InCdAg₃Au₄ (space group P1) was studied in PET-OMat-S (machine-learned potential), where its unit cell volume (Z = 1) equals 167.4 Å³. Within r²SCAN+rVV10, rubidium tribromide (space group R3̄m) is found to have a unit cell volume (hexagonal axes, 12 atoms) of 400.0 Å³ and a volume per atom of 33.33 Å³. Within DFT-r2SCAN, SnAl₂Y₂ (space group P4/mbm) is found to have a unit cell volume of 236.8 Å³ and a number of atoms in the cell of 10. Within MACE-MPA-0 (machine-learned potential), MoTa₅Si₈ (space group Amm2) is found to have a unit cell volume (28 atoms) of 418.3 Å³. Within DFT-r2SCAN, Be2Cd2SeTe3 (space group Amm2) is found to have a unit cell volume (16 atoms) of 431.3 Å³. Within DFT-PBE, Mn₂ScYO₆ (space group P3̄m1) (remark: not the ground state) is found to have a unit cell volume of 120.7 Å³, a number of formula units Z of 1 and a volume per atom of 12.07 Å³. Al₂CoTi (space group Pmn2₁) was studied in DFT-PBEsol, where its unit cell volume equals 108.7 Å³ and its number of formula units Z equals 2. melilite-type ZnBa₂Ge₂O₇ was studied in r²SCAN+rVV10, where its unit cell volume equals 386.2 Å³, its number of formula units Z equals 2 and its volume per atom equals 16.09 Å³. TiTaBa₂O₆ (space group P4/mmm) was studied in optB88-vdW, where its unit cell volume (10 atoms) equals 135.3 Å³ and its volume per atom equals 13.53 Å³. Within DFT-r2SCAN, VTaYLuO₈ (space group C2) is found to have a unit cell volume of 284.4 Å³ and a number of formula units Z of 2. BiZnAs (space group P4₁2₁2) was studied in DFT-r2SCAN, where its unit cell volume equals 698.6 Å³ and its number of formula units Z equals 8. Within DFT-PBEsol, SnLiF₃ (space group R3m) (remark: doubtful: two programs disagree under PBEsol) is found to have a unit cell volume (hexagonal axes) of 194.8 Å³, a number of formula units Z of 3 and a volume per atom of 12.99 Å³. Within DFT-r2SCAN, Co2Ni2GeSi (space group P4mm) (remark: doubtful) is found to have a unit cell volume of 69.35 Å³ and a number of formula units Z of 1. Within PET-OMat-S+D3(BJ) (machine-learned potential), neptunium trifluoride (space group P6₃/m) is found to have a unit cell volume of 126.6 Å³, a number of formula units Z of 2 and a volume per atom of 15.82 Å³. Ca₂SbPO₆ (space group Fm3̄m) was studied in DFT-PBE, where its unit cell volume equals 489.3 Å³ and its number of atoms in the cell equals 40. Within DFT-r2SCAN, B20 cobalt monosilicide (space group P2₁3) is found to have a unit cell volume of 84.97 Å³, a number of formula units Z of 4 and a volume per atom of 10.62 Å³.